Computed values

CsVP2S7 in C2
functional: optB88-vdW
calculated energy gap between occupied and unoccupied states: 0.083 eV

GaIn4P2As3 in P1, no. 1, Sn atom occupying a P lattice site (Sn_P) (next to 1 Ga and 3 In), 1 in 6
functional: mBEEF
calculated energy gap between occupied and unoccupied states: 0.000 eV